YScIn2N4 (space group R-3m)
functional: PBEsol
elastic Debye temperature: 533.1 K

PdGaRhO6 (space group P42nm, No. 102)
functional: r2SCAN
energy above hull: 48 meV/atom
cohesive energy: 4.27 eV/atom
density: 6.69 g/cm³

C14H20MnN2O10 (space group P-1)
functional: r2SCAN + SOC
magnetic anisotropy constant: 0.0056 MJ/m³
magnetic anisotropy energy: 0.014 meV per magnetic atom
spin magnetisation: 0.14 T

HfZrS3Se (space group C2/m, No. 12), free-standing 2D crystal, 1 layer thick
functional: HSE06+D3
cleavage energy: 0.24 J/m²

InNb3O9 (space group Pmc21), (210) surface
functional: r2SCAN
surface energy: 0.68 J/m²

K2PdCl4 (space group P4/mmm, No. 123)
functional: r2SCAN+rVV10 shifted to the HSE06 gap
refractive index at long wavelengths: 1.73
electronic permittivity: 2.99
refractive index at 589 nm: 1.77
birefringence at long wavelengths: 0.199
birefringence at 589 nm: 0.229
Abbe number: 26
measured: refractive index = 1.523 (at 589 nm, along c)

LaYGe2 (space group Amm2, No. 38)
functional: r2SCAN
electrons per atom (filled shells, Ge 4s): 1.3
band centre from the Fermi level (filled shells, Ge 4s): -8.53 eV
electrons per atom (filled shells, Ge 4p): 2.8
band centre from the Fermi level (filled shells, Ge 4p): -2.59 eV

Cu16FeGa15Se24S8 (space group P1, No. 1)
functional: r2SCAN
calculated band gap: 0.45 eV

BaCoPuO6 (space group P-31c, No. 163)
functional: r2SCAN+U
magnetisation: 0.086 T

Sr-åkermanite (Sr2MgSi2O7), conduction electrons
functional: r2SCAN + SOC
highest power factor over relaxation time (300 K): 2.8 ×10¹⁰ W/(m K² s)
highest power factor over relaxation time (600 K): 7.8 ×10¹⁰ W/(m K² s)
highest power factor over relaxation time (900 K): 14 ×10¹⁰ W/(m K² s)

CuAl3P2Se2 (space group P-4m2, No. 115), C_P, at the allowed chemical potentials that minimize its formation energy
functional: r2SCAN with HSE06 band edges
formation energy with Fermi level in mid gap: 1.20 eV

Gd3PuB24 (space group P4/mmm, No. 123)
functional: r2SCAN
states at the Fermi level per eV per atom of its element (Gd 5d): 0.31
states at the Fermi level per eV per atom of its element (Gd 4f): 0.25
states at the Fermi level per eV per atom of its element (Pu 6d): 0.11
states at the Fermi level per eV per atom of its element (Pu 5f): 1.72
states at the Fermi level per eV per atom of its element (B 2p): 0.051

ZnAl2O4 spinel, Ag_Al, 1/8 substitution
functional: PBEsol+SOC
remark: doubtful: the moment doesn't fit the electron count, so bands are partly filled on this k-mesh
net spin moment of the cell: 1.596 μB
largest spin moment on one atom: 0.570 μB
largest orbital moment on one atom, in size: 0.079 μB

Al2GeO4F2 (space group Pnma, No. 62)
functional: HSE06
calculated band gap: 6.48 eV

8H-SiC (space group P63mc, No. 186), -1.6% isotropic strain within the (11-20) plane
functional: WC
calculated smallest direct gap: 2.764 eV
measured: unstrained SiC (cubic, F-43m): smallest direct gap = 6.0 eV (300 K)

V3CoNi2Si3 (space group P3m1), As substituting for Si (site 2 of 3), 1 in 12
functional: WC
remark: doubtful: it includes the strain energy of another functional's geometry
substitution energy: 0.54 eV

Zr6IrSn (space group Pm-3, No. 200), Ir-193 Moessbauer spectrometry
functional: r2SCAN
isomer shift against Ir metal (Ir): 1.10 mm/s
quadrupole splitting (Ir): 0.00 mm/s

Y4IrInGe4 (space group C2/m, No. 12)
functional: r2SCAN
resistivity times mean free path along worst axis: 93.2 ×10⁻¹⁶ Ω m²

monoclinic HfO2 (space group P21/c), interstitial Au
functional: DD-RSH-CAM
remark: further charges may be stable
zero phonon line (electron capture at charge +2): 4.08 eV
relaxation energy (electron capture at charge +2): 1.64 eV
emission peak if radiative (electron capture at charge +2): 2.43 eV
emission width at 300 K (electron capture at charge +2): 0.82 eV

Rb6Br5 (space group C2/m, No. 12)
functional: HSE06
calculated least direct gap: 1.58 eV

Na2Ca(SO4)2 (space group C2/c)
functional: r2SCAN shifted to the HSE06 gap
refractive index at long wavelengths: 1.57
electronic permittivity: 2.45
refractive index at 589 nm: 1.58
birefringence at long wavelengths: 0.022
birefringence at 589 nm: 0.023
Abbe number: 82
measured: refractive index = 1.535 (glauberite, single crystal, at 589 nm, optically anisotropic), size of the birefringence = 0.021 (glauberite, single crystal, at 589 nm)

HfNb2C2(01-15) slab (space group R3m, No. 160)
functional: r2SCAN
surface energy: 2.10 J/m²

NiSbAs (space group Pmn21, No. 31)
functional: r2SCAN
interband ε2 (3 eV): 20
interband ε2 (5 eV): 7.2

sperrylite (PtAs2), N_As, at the allowed chemical potentials that minimize its formation energy
functional: r2SCAN with HSE06 band edges
formation energy with Fermi level in mid gap: 3.33 eV